Crystal, Space group, Theory, "Absorption cross section per particle volume (C_abs/V) for a small sphere immersed in water, 400 to 700 nm [μm²/μm³]", "Absorption cross section per particle volume (C_abs/V) for a small sphere immersed in water, 700 to 1350 nm [μm²/μm³]"
tetragonal Ga5AuLa, "P4/mmm, tetragonal", r2SCAN meta-GGA, 13, 3.7
trigonal NbTiP2, "P-3m1, trigonal", r2SCAN meta-GGA, 14, 5.3
hexagonal Bi2MoZr6, "P-62m, hexagonal", r2SCAN meta-GGA, 13, 4.7
hexagonal PtBa, "P63/mmc, hexagonal", r2SCAN meta-GGA, 15, 8.0
hexagonal SnCuEr, "P63/mmc, hexagonal", r2SCAN meta-GGA, 20, 4.7
HfTi4Zn, P4/mmm, r2SCAN meta-GGA, 16, 4.7
tetragonal Al3Zn5Sr2, "P-4m2, tetragonal", r2SCAN meta-GGA, 16, 5.4
hexagonal Ga2CoTa6, "P-62m, hexagonal", r2SCAN meta-GGA, 12, 4.0
tetragonal Zn6CuSr, "P4/mmm, tetragonal", r2SCAN meta-GGA, 17, 2.3
tetragonal GaPd4La2P3, "P-4m2, tetragonal", r2SCAN meta-GGA, 19, 8.5
rhombohedral AuAgF2, "R-3m, rhombohedral", r2SCAN meta-GGA, 1.8, 0.46
tetragonal CuRhLa2As2O2, "P-4m2, tetragonal", r2SCAN meta-GGA, 13, 14
tetragonal Bi8Ni3Ca4, "P-4m2, tetragonal", r2SCAN+rVV10, 28, 5.4
monoclinic Ni2CaSi3, "C2/m, monoclinic", r2SCAN meta-GGA, 17, 6.1
orthorhombic GaAu2Ca6, "Fmmm, orthorhombic", r2SCAN meta-GGA, 55, 6.0
orthorhombic Zn8Ag3Ba3, "Immm, orthorhombic", r2SCAN meta-GGA, 21, 6.3